## WCo4Al3 in I4/mmm
PBEsol+SOC results
remark: another spin order may be lower
total magnetic moment: 2.88 μB/formula unit

## Fe2Pt6CuAg in Cm
DFT (PBEsol) results
remark: another spin order may be lower
total magnetic moment: 7.66 μB/formula unit

## IrTl2PO8 in Cmmm
SCAN+rVV10 results
remark: another spin order may be lower
total magnetic moment: 1.35 μB/formula unit

## SrCuTeO6 in P312
PBEsol+SOC results
remark: other calculations of this phase find no net moment
total magnetic moment: 1.0 μB/formula unit